Computed values

O9 Pb2 Sn1 Zr3 (space group No. 123) by MACE-MPA-0 (machine-learned potential) => cell volume 222.3 Å³, number of atoms in the cell 15
CsSrTlCl6 (space group P312) by r²SCAN => cell volume (Z = 1) 343.3 Å³, volume per atom 38.15 Å³
TiNbMo6 (space group P4/mmm) by r²SCAN => cell volume 127.1 Å³, number of atoms in the cell 8
Li1 Mn1 S2 (space group No. 59) by r²SCAN => cell volume 131.2 Å³, number of atoms in the cell 8
LiTiPdAl (space group F-43m) by WC => cell volume (Z = 4) 227.0 Å³
Ti3Pb (space group Cmcm) by PBEsol => cell volume 286.0 Å³, number of atoms in the cell 16
Ni2 Sc1 Zn1 (space group No. 71) by r²SCAN => cell volume (Z = 2) 106.9 Å³
Ge1 Sn9 (space group No. 160) by HSE06 => cell volume (hexagonal axes) 1018 Å³, number of formula units Z 3, volume per atom 33.94 Å³